* ordered GaP0.6As0.4 (I-4m2, No. 119): PBEsol lowest zone-center optical phonon frequency (negative if imaginary) 59.47 cm^-1, mean coefficient of linear thermal expansion at room temperature 4.915 ppm/°C, Grüneisen parameter at room temperature 0.651, heat capacity at constant pressure (300 K) 44.96 J/(mol K), S(298.15 K) 59.34 J/(mol K)